First-principles data

HSE06 predicts that TiNi2Al [Fm-3m] has a lowest optical phonon at the zone centre (negative if imaginary) of 75.56 cm⁻¹.

r2SCAN predicts that In₂Ga₂NAs₃ [Cm, No. 8] has a lowest optical phonon at the zone centre (negative if imaginary) of 45.69 cm⁻¹.

MACE-MPA-0 (machine-learned potential) predicts that Au₃Cd₂AsO₆ [C2/m, No. 12] has a lowest optical phonon at the zone centre (negative if imaginary) of 19.66 cm⁻¹.

r2SCAN predicts that Ta₂ZrC₂Si [I4mm, No. 107] has a lowest optical phonon at the zone centre (negative if imaginary) of 74.97 cm⁻¹.